Computed values

[GAM] CsHgBrI2 (P21/m): volume of the unit cell (10 atoms) = 506.3 Å³
[PET-MAD-S 1.6 (machine-learned potential)] trigonal Al2Mo3Ti3C4 (P-3m1): cell volume (Z = 1) = 149.0 Å³
[DFT-r2SCAN] TaVMnCo2NiSb3 (Cm): unit cell volume (Z = 2) = 306.4 Å³, volume per atom = 17.02 Å³
[DFT-r2SCAN] monoclinic Nb2Ca2O7: cell volume V (Z = 4) = 559.7 Å³
[MACE-MPA-0 (machine-learned potential)] monoclinic Ge2Sn2SeTe3 (C2/m): volume of the unit cell = 458.3 Å³, number of formula units Z = 2
[DFT-r2SCAN] tetragonal CuKC2 (P4/mmm): conventional cell volume (Z = 1) = 89.21 Å³
[DFT-PBEsol] Ag2HgSiS3Se (Cm): unit cell volume (Z = 2) = 359.1 Å³, volume per atom = 22.44 Å³
[DFT-r2SCAN] orthorhombic Mo5WTa6 (Immm): unit cell volume (Z = 2) = 399.9 Å³, volume per atom = 16.66 Å³
[MACE-MPA-0 (machine-learned potential)] monoclinic ScLaO2 (C2/m): cell volume V (Z = 2) = 157.8 Å³
[DFT-PBEsol] SrZn3 (R-3m): unit cell volume (hexagonal axes) = 263.0 Å³, number of atoms in the cell = 12, volume per atom = 21.92 Å³
[HISS] tetragonal Zr3Te (I-4): volume of the unit cell = 725.4 Å³, number of atoms in the cell = 32
[DFT-r2SCAN] tetragonal Nb4Hf3Ba4O15 (P4/mmm): conventional cell volume = 363.0 Å³, number of formula units Z = 1
[TPSS] h-MgO (P63/mmc): unit cell volume (4 atoms) = 44.83 Å³
[DFT-r2SCAN] rhombohedral Pu3CeCa4N8 (R-3m): conventional cell volume (hexagonal axes) = 732.0 Å³, number of atoms in the cell = 48
[DFT-r2SCAN] tetragonal CdKAs (P4/nmm): volume of the conventional unit cell = 165.5 Å³, number of atoms in the cell = 6
[DFT-r2SCAN] tetragonal Al4Pt3Y2Si (P-4m2): unit cell volume = 181.9 Å³, number of atoms in the cell = 10
[r2SCAN+D3(BJ)-ATM] Rb3ClI2 (Immm): unit-cell volume (12 atoms) = 535.2 Å³, volume per atom = 44.60 Å³
[r2SCAN+rVV10] SnIrTe (P21/c): unit cell volume (Z = 4) = 269.8 Å³
[DFT-r2SCAN] orthorhombic Al2In2N3As (Cmm2): unit cell volume (Z = 2) = 246.5 Å³, volume per atom = 15.41 Å³
[DFT-PBEsol] c-Si: unit cell volume = 160.4 Å³, number of atoms in the cell = 8
[GFN1-xTB (tight binding)] 2H-WSe2 (P63/mmc): unit cell volume = 113.1 Å³, number of atoms in the cell = 6
[DFT-r2SCAN] Rb4CsI5 (Immm): cell volume (20 atoms) = 1049 Å³
[DFT-HSE06] rhombohedral GaPtMg2O6 (R3): cell volume V (hexagonal axes, Z = 3) = 304.0 Å³, volume per atom = 10.13 Å³
[DFT-r2SCAN] rock-salt PbSe (Fm-3m): unit cell volume = 235.9 Å³, number of formula units Z = 4